Task: estimate the r²SCAN result for Fe$_4$Ni$_2$GeSi (space group P$\bar{4}$m2).
Answer: bulk modulus B 198 GPa